Compound, Space group, Functional, Remark, Net magnetic moment [μB per atom]
A15 trivanadium silicide, -, r²SCAN, the magnetic order is undecided, 0.19
NiTa2Se7, "C2/m, No. 12", r2SCAN+rVV10, -, 0.00
Gd2OsGe, "Amm2, No. 38", r²SCAN, -, 0.04
Re2Al3Si, "P4mm, No. 99", r²SCAN, -, 0.11